Computed values

## chalcopyrite AgGaS2 (I-42d), Si on Ga's site, in the growth that favours it most
r2SCAN with HSE06 band edges results
formation energy for EF in the middle of the band gap: 0.36 eV

## SrBiS₂F (No. 129), F-on-S antisite defect, site 2c at 0.25 0.25 0.81, in the growth that favours it most
r2SCAN+rVV10 with HSE06 band edges results
remark: further charges may be stable; By its imaginary polar vibration the perfect crystal would distort at 0 K, and these numbers are for the undistorted form
formation energy for EF in the middle of the band gap: 0.27 eV

## SrLaInO4 (Pca21), Mg on La's site, in the growth that favours it most
r2SCAN with HSE06 band edges results
formation energy for EF in the middle of the band gap: 1.04 eV

## TmAcWO₆ (No. 149), Ac-site Zr, in the growth that favours it most
r2SCAN with HSE06 band edges results
remark: further charges may be stable
formation energy for EF in the middle of the band gap: 1.50 eV

## Zn₂TeSe (No. 115), Zn monovacancy, in the growth that favours it most
r2SCAN+rVV10 with HSE06 band edges results
formation energy for EF in the middle of the band gap: 0.94 eV

## Zn₃Se₂S (No. 9), Se monovacancy, site 4a at 0.38 0.25 0.63, in the growth that favours it most
r2SCAN with HSE06 band edges results
remark: further charges may be stable
formation energy for EF in the middle of the band gap: 2.07 eV

## Lu₄Zr₃O₁₂ (No. 1), O monovacancy, site 1a at 0.57 0.12 0.46, in the growth that favours it most
r2SCAN with HSE06 band edges results
remark: further charges may be stable
formation energy for EF in the middle of the band gap: -0.97 eV

## CZTS (No. 82), Zn-on-Sn antisite defect, in the growth that favours it most
r2SCAN with HSE06 band edges results
formation energy for EF in the middle of the band gap: 1.41 eV

## stibnite-type bismuth sulfide, Bi-site Sn, site 4c at 0.01 0.25 0.17, in the growth that favours it most
r2SCAN+rVV10 with HSE06 band edges results
remark: further charges may be stable
formation energy for EF in the middle of the band gap: 0.69 eV

## 27R-SiC (R3m), P on Si's site, site 3a at 0 0 0.3, in the growth that favours it most
r2SCAN with HSE06 band edges results
formation energy for EF in the middle of the band gap: 0.08 eV

## CdZn₄Se₄S (No. 44), Cd-site Sm, in the growth that favours it most
r2SCAN with HSE06 band edges results
formation energy for EF in the middle of the band gap: 0.88 eV

## HgP2 (P43212), Hg vacancy, in the growth that favours it most
r2SCAN with HSE06 band edges results
remark: further charges may be stable
formation energy for EF in the middle of the band gap: 0.97 eV

## Mg₃MoN₄ (No. 31), N self-interstitial, in equilibrium with the phases into which the crystal would decompose
r2SCAN with HSE06 band edges results
remark: further charges may be stable
formation energy for EF in the middle of the band gap: 3.70 eV

## SrCuInS₃ (No. 11), S monovacancy, site 2e at 0.78 0.25 0.47, in the growth that favours it most
r2SCAN with HSE06 band edges results
formation energy for EF in the middle of the band gap: 1.71 eV

## InGa₃O₆ (No. 2), In-site Sn, in the growth that favours it most
r2SCAN with HSE06 band edges results
remark: further charges may be stable
formation energy for EF in the middle of the band gap: -1.28 eV

## Zr(PO₄)F (No. 15), O-site Cl, site 8f at 0.16 0.01 0.41, in the growth that favours it most
r2SCAN with HSE06 band edges results
formation energy for EF in the middle of the band gap: 0.58 eV

## Cd2SnSiAs4 (I-4), As vacancy, in the growth that favours it most
r2SCAN+rVV10 with HSE06 band edges results
formation energy for EF in the middle of the band gap: 1.76 eV

## defect chalcopyrite zinc aluminum selenide, Zn-site Sm, in the growth that favours it most
r2SCAN with HSE06 band edges results
formation energy for EF in the middle of the band gap: 1.18 eV

## yttrium carbodiimide (No. 12), Y-site Ca, in equilibrium with the phases into which the crystal would decompose
r2SCAN with HSE06 band edges results
remark: further charges may be stable
formation energy for EF in the middle of the band gap: 1.17 eV

## KCa4(BO3)3 (Ama2), Be on B's site, site 4b at 0.25 0.33 0.82, in the growth that favours it most
r2SCAN with HSE06 band edges results
formation energy for EF in the middle of the band gap: -0.48 eV

## AgCdInS₃ (No. 8), Ag-site Sr, in the growth that favours it most
r2SCAN+rVV10 with HSE06 band edges results
formation energy for EF in the middle of the band gap: 1.18 eV

## Cd₃ZnTe₄ (No. 215), Zn-on-Cd antisite defect, in the growth that favours it most
r2SCAN+rVV10 with HSE06 band edges results
formation energy for EF in the middle of the band gap: 0.04 eV

## Zn₃In₂Se₆ (No. 146), H in an interstitial position, in the growth that favours it most
r2SCAN+rVV10 with HSE06 band edges results
formation energy for EF in the middle of the band gap: 1.34 eV

## sphalerite zinc selenide, Zn-site Al, in the growth that favours it most
r2SCAN with HSE06 band edges results
formation energy for EF in the middle of the band gap: -0.31 eV

## Ge₂S₃ (No. 62), S-site F, site 4c at 0.03 0.25 0.4, in the growth that favours it most
r2SCAN+rVV10 with HSE06 band edges results
remark: further charges may be stable
formation energy for EF in the middle of the band gap: 0.28 eV

## Ag2SnSeS2 (Cmc21), interstitial H, in the growth that favours it most
r2SCAN+rVV10 with HSE06 band edges results
remark: further charges may be stable
formation energy for EF in the middle of the band gap: 0.87 eV

## monoclinic aluminum niobate, H in an interstitial position, in the growth that favours it most
r2SCAN with HSE06 band edges results
formation energy for EF in the middle of the band gap: -0.26 eV

## Cu2Ga2Te3S (C2), Mg on Cu's site, in the growth that favours it most
r2SCAN+rVV10 with HSE06 band edges results
formation energy for EF in the middle of the band gap: 1.13 eV

## rock-salt potassium hydride, H monovacancy, in equilibrium with the phases into which the crystal would decompose
r2SCAN with HSE06 band edges results
formation energy for EF in the middle of the band gap: 0.00 eV

## Si₂Se (No. 63), Se-site I, in the growth that favours it most
r2SCAN+rVV10 with HSE06 band edges results
formation energy for EF in the middle of the band gap: 1.72 eV

## scheelite LuNbO4 (I41/a), interstitial Lu, in the growth that favours it most
r2SCAN with HSE06 band edges results
formation energy for EF in the middle of the band gap: 2.44 eV

## Ba₃SnP₃ (No. 14), P-site C, site 4e at 0.17 0.13 0.43, in the growth that favours it most
r2SCAN+rVV10 with HSE06 band edges results
formation energy for EF in the middle of the band gap: 3.24 eV